{"formula": "alpha-quartz GeO2", "xc": "SevenNet-l3i5 (machine-learned potential)", "unit cell volume [Å³]": 129.7, "number of atoms in the cell": 9, "volume per atom [Å³]": 14.41}
{"formula": "BaMgAg", "sg": "P-6m2", "xc": "DFT (LDA)", "unit-cell volume [Å³]": 89.47, "number of formula units Z": 1, "volume per atom [Å³]": 29.82}
{"formula": "AlMoReO6", "sg": "P42nm", "xc": "DFT (r2SCAN)", "cell volume V [Å³]": 182.0, "number of atoms in the cell": 18}
{"formula": "RbCsNa2SeS", "sg": "Imm2", "xc": "DFT (r2SCAN)", "volume of the unit cell [Å³]": 740.3, "number of formula units Z": 4}
{"formula": "hexagonal MnAs", "sg": "P63/mmc, No. 194", "xc": "MACE-MPA-0 (machine-learned potential)", "cell volume (4 atoms) [Å³]": 66.01}
{"formula": "Cu4MnTe4", "sg": "P-3m1", "xc": "DFT (r2SCAN)", "cell volume V [Å³]": 206.5, "number of formula units Z": 1}
{"formula": "cubic InB3N4", "sg": "P-43m, No. 215", "xc": "DFT-PBEsol", "unit cell volume [Å³]": 63.72, "number of formula units Z": 1}
{"formula": "tetragonal LaYCd6", "sg": "P4/mmm, No. 123", "xc": "SevenNet-0 (machine-learned potential)", "unit cell volume (Z = 1) [Å³]": 196.4, "volume per atom [Å³]": 24.55}
{"formula": "orthorhombic Ag3AuCu2Sn2", "sg": "Amm2, No. 38", "xc": "DFT (r2SCAN)", "cell volume (16 atoms) [Å³]": 278.9, "volume per atom [Å³]": 17.43}
{"formula": "cubic RhSi2", "sg": "Fm-3m, No. 225", "xc": "hybrid DFT (HSE06)", "conventional cell volume (12 atoms) [Å³]": 177.6, "volume per atom [Å³]": 14.80}
{"formula": "cubic NiCu3", "sg": "Fm-3m, No. 225", "xc": "DFT (LDA)", "volume of the unit cell (16 atoms) [Å³]": 170.8}
{"formula": "monoclinic BaPd3Si5", "sg": "Cm, No. 8", "xc": "DFT (r2SCAN)", "volume of the conventional unit cell (18 atoms) [Å³]": 348.7}
{"formula": "triclinic C24H15F6O8SbS8", "sg": "P-1, No. 2", "xc": "r²SCAN+rVV10", "conventional cell volume [Å³]": 706.6, "number of atoms in the cell": 62}
{"formula": "hexagonal SrSi4O9", "sg": "P-6c2, No. 188", "xc": "DFT (r2SCAN)", "conventional cell volume [Å³]": 333.2, "number of formula units Z": 2, "volume per atom [Å³]": 11.90}
{"formula": "PbHfF6", "sg": "R-3", "xc": "DFT (r2SCAN)", "volume of the unit cell (hexagonal axes) [Å³]": 328.3, "number of formula units Z": 3}
{"formula": "IrCoPbO6", "sg": "P312", "xc": "DFT-PBEsol", "unit cell volume (9 atoms) [Å³]": 109.1}
{"formula": "cubic Mn4Pt3ThO12", "sg": "Im-3, No. 204", "xc": "DFT (r2SCAN)", "unit-cell volume (40 atoms) [Å³]": 424.4}
{"formula": "LuOI", "sg": "R-3m", "xc": "r²SCAN+rVV10", "conventional cell volume (hexagonal axes, 18 atoms) [Å³]": 399.8, "volume per atom [Å³]": 22.21}
{"formula": "orthorhombic ScPtAl", "sg": "Pnma, No. 62", "xc": "DFT (r2SCAN)", "unit cell volume [Å³]": 209.5, "number of formula units Z": 4}
{"formula": "Mg2Cd2HgTe5", "sg": "R3m", "xc": "DFT (LDA)", "unit cell volume (hexagonal axes) [Å³]": 988.9, "number of atoms in the cell": 30}
{"formula": "Ti4AlN3", "sg": "P63/mmc", "xc": "DFT-PBEsol", "cell volume V [Å³]": 177.1, "number of formula units Z": 2, "volume per atom [Å³]": 11.07}
{"formula": "tetragonal VS2", "sg": "P42/mnm, No. 136", "xc": "DFT-PBEsol", "cell volume V [Å³]": 100.2, "number of atoms in the cell": 6}
{"formula": "monoclinic Ba4PdSeBr2", "sg": "P2/m, No. 10", "xc": "r²SCAN+rVV10", "unit cell volume [Å³]": 292.3, "number of formula units Z": 1}
{"formula": "tetragonal Nb2MoSi2", "sg": "P4/mbm, No. 127", "xc": "DFT-PBEsol", "conventional cell volume (10 atoms) [Å³]": 150.6}